{"compound": "MoSTe", "space_group": "R3m", "method": "PET-OMAD-S+D3(BJ) (machine-learned potential)", "unit-cell volume (hexagonal axes) [Å³]": 171.0, "number of formula units Z": 3, "volume per atom [Å³]": 19.00}
{"compound": "KSrTiNbO₆", "space_group": "F-43m", "method": "r²SCAN+rVV10", "unit-cell volume [Å³]": 490.8, "number of atoms in the cell": 40}